First-principles data

DFT (r2SCAN) run on Ta alloyed with Ag (T = 400 K) finished: intergranular segregation free energy = -0.470 eV, segregation energy at the most favorable site = -0.411 eV, change in crystal volume due to one solute atom = -1.302 Å³
DFT (r2SCAN) run on Ag alloyed with In (T = 800 K) finished: intergranular segregation free energy = -0.104 eV, segregation energy at the most favorable site = -0.209 eV, change in crystal volume due to one solute atom = 4.15 Å³